DFT results

When HfGa2 in I41/amd, tetragonal is calculated with HSE06+SOC, the undoped conductivity over relaxation time (a, 300 K) is 430 ×10¹⁸ per Ω m s, the undoped conductivity over relaxation time (a, 600 K) is 430 ×10¹⁸ per Ω m s, the undoped conductivity over relaxation time (a, 900 K) is 430 ×10¹⁸ per Ω m s, the undoped conductivity over relaxation time (c, 300 K) is 260 ×10¹⁸ per Ω m s, the undoped conductivity over relaxation time (c, 600 K) is 250 ×10¹⁸ per Ω m s and the undoped conductivity over relaxation time (c, 900 K) is 250 ×10¹⁸ per Ω m s.
When PZT 50/50 in Pm, monoclinic is calculated with r²SCAN, the energy above hull is 30 meV/atom, the cohesive energy is 5.92 eV/atom, the density is 7.85 g/cm³ and the formation energy with spin-orbit coupling is -2.551 eV/atom.